Simulation summary

Sc₂TaC₂ (space group P3̄m1) / r2SCAN meta-GGA / total magnetic moment per atom: 0.00 μ_B/atom
Ba₆IrPtAg₂ (space group R3), Mössbauer hyperfine parameters of 193Ir / r2SCAN meta-GGA / isomeric shift of iridium referred to Ir metal: 3.14 mm/s
Cm AlGa3N4(010) [wurtzite (11-20)] on P-6m2 GaSe(0001) / r2SCAN+rVV10 / ideal work of separation: 0.29 J m⁻² / minimum atom–atom distance between film and substrate: 3.13 Å / interfacial dipole energy: 0.34 eV
C₂₄H₁₆F₄I₂N₂ (space group P1̄) / r2SCAN+rVV10 / nearest-neighbour bond length d(C–H): 1.08 Å / nearest-neighbour bond length d(C–N): 1.33 Å / nearest-neighbour bond length d(C–F): 1.34 Å / nearest-neighbour spacing d(C–C): 1.39 Å / nearest-neighbour bond length d(C–I): 2.12 Å
Tb5Mn2O12 (space group C2/m) / HSE06 hybrid DFT (remark: 4f moments left out) / maximum magnitude of the atomic-sphere moment μ(Mn): 2.60 μB / maximum magnitude of the atomic-sphere moment μ(O): 0.28 μB
Tl (0001)/N-terminated TaN (112̄1) (ε-TaN structure) interface / r2SCAN+rVV10 / ideal work of separation: 1.15 J m⁻² / adhesion work (no more than twice the surface energy of the metal): 0.938 J m⁻² / contact angle (CA): 0 ° / equilibrium interface separation deq: 2.04 Å
BaMgZn₂Al (space group I4̄m2) / r2SCAN meta-GGA / magnetic polarization J: 0.045 T / degree of spin polarisation at the Fermi energy: 10 %
Ru₄CoAu₄ (space group I4/mmm) / PET-OMat-S (machine-learned potential) / volume: 15.4 Å³ per atom